Simulation summary

When Ir₂NbSi [Cmcm] is calculated with r2SCAN, the energy above hull (E_hull) is 67 meV atom⁻¹, the cohesive energy Ec is 7.09 eV per atom, the DOS at EF is 0.40 per eV per atom, the bare electronic specific heat coefficient γ is 3.80 mJ/(mol K²), the crystal density is 14.21 g/cm^3 and the E_form (SOC) is -0.736 eV per atom. We ran r2SCAN on Sr₂LuReO₆ [P1̄] and found that its energy above hull (E_hull) is 6 meV atom⁻¹, its cohesive energy Ec is 6.16 eV per atom, its DOS at EF is 0.23 per eV per atom, its bare electronic specific heat coefficient γ is 5.5 mJ/(mol K²), its crystal density is 7.78 g/cm^3 and its E_form (SOC) is -2.909 eV per atom. We ran r2SCAN on Sc₅Ti₅Sn₆ [Amm2] and found that its energy above hull (E_hull) is 6 meV atom⁻¹, its cohesive energy Ec is 4.54 eV per atom, its DOS at EF is 0.50 per eV per atom, its bare electronic specific heat coefficient γ is 18.7 mJ/(mol K²), its crystal density is 5.79 g/cm^3 and its E_form (SOC) is -0.597 eV per atom. When MoAl3 [Immm] is calculated with r2SCAN, the energy above hull (E_hull) is 44 meV atom⁻¹, the cohesive energy Ec is 4.41 eV per atom, the DOS at EF is 0.33 per eV per atom, the bare electronic specific heat coefficient γ is 3.08 mJ/(mol K²) and the crystal density is 4.91 g/cm^3.